mBEEF predicts that MgZrAuAg [F-43m] has an E_form of -0.53 eV/atom.
r2SCAN+U predicts that RbV(HPO3)2 [Cmc21] (T/K = 300) has a lattice thermal conductivity along the a axis within a single 100 nm grain of 2.5 W/m·K, a b-axis lattice thermal conductivity of a single 100 nm grain of 2.5 W/m·K and an intragranular κ_lat along the c axis (grain size 100 nm) of 0.94 W/m·K.
r2SCAN+U gives V4O5(PO4)2 [P1] a magnetic Curie temperature of 54 K, a mean-field ordering temperature of 155 K, a θCW of 149 K, a magnon bandwidth W of 154 meV, a magnon stiffness of 69 meV Å² and an exchange stiffness constant of 0.55 pJ/m.
PET-MAD-S 1.6 (machine-learned potential) predicts that CuTaF6 [P42/mcm] (remark: without LO-TO splitting) has a highest-frequency Γ mode without LO–TO splitting of 675 1/cm.
DFT-HSE06 predicts that In4As3P [Pmm2] has a Nv*K* for holes (HSE06) of 1.2, a smallest principal hole effective mass (HSE06) of 0.31 m0, a largest principal hole effective mass (HSE06) of 0.59 m0, a minimum same-k energy spacing between the topmost valence band and the next near the valence band maximum in HSE06 of 0.03 eV, an assured hole Fermi surface complexity factor (HSE06) of 1.2 and an assured m*_DOS,h (HSE06) of 0.49 m0.
DFT-r2SCAN gives K3TeSeSCl [Pm] a high-frequency dielectric constant ε∞ (r2SCAN) of 3.52.
DFT-r2SCAN gives CdHF3 [P21/c] an E_form of -2.15 eV/atom.
DFT-r2SCAN predicts that TaAuZn2 [P4/mmm] has a DOS at EF of 0.28 per eV per atom.
DFT-HSE06 predicts that Ga2Po5 [I4/m] has a computed electronic band gap of 1.01 eV.
DFT-PBEsol gives GaAl6P4As3 [R3m] (+2% biaxial strain in the (11-20) plane) a frequency of the lowest Γ-point optical mode (negative values denote imaginary frequencies) of 43.89 1/cm.
PET-OMat-S (machine-learned potential) gives TiNb6Ga [Amm2] (remark: without LO-TO splitting) a highest-frequency Γ mode without LO–TO splitting of 236 1/cm.
DFT-HSE06 gives the (100) surface of titanium trisulfide [P21/m] (outermost layer S, subsurface S and Ti, from the bulk band edges) a surface EA of 4.53 eV.